DFT results

| Crystal | Space group | Method | Result |
|---|---|---|---|
| Rb4SnP2 | R-3m, rhombohedral | optB88-vdW | unit cell volume (hexagonal axes, 21 atoms) 860.3 Å³; volume per atom 40.97 Å³ |
| PtSe2 | Pnma, orthorhombic | PET-OMAD-S (machine-learned potential) | unit-cell volume 239.6 Å³; number of formula units Z 4 |
| S | Pm-3m, cubic | r2SCAN+rVV10 | cell volume V (1 atom) 16.78 Å³ |
| V2CTe2 | P-3m1, trigonal | r2SCAN+rVV10 | volume of the conventional unit cell 87.10 Å³; number of atoms in the cell 5; volume per atom 17.42 Å³ |
| Tm2MgTiO6 | P21/c | r2SCAN+rVV10 | volume of the conventional unit cell 216.8 Å³; number of atoms in the cell 20 |
| Fe2Pd3Pt2Ni | Amm2, orthorhombic | PBEsol | cell volume (Z = 2) 216.2 Å³; volume per atom 13.51 Å³ |
| Sc4Au6CuAg | I4mm, tetragonal | HSEsol | unit cell volume (24 atoms) 419.7 Å³; volume per atom 17.49 Å³ |
| Lu3Ir7B2 | R-3m, rhombohedral | PBE | unit cell volume (hexagonal axes, 36 atoms) 561.6 Å³ |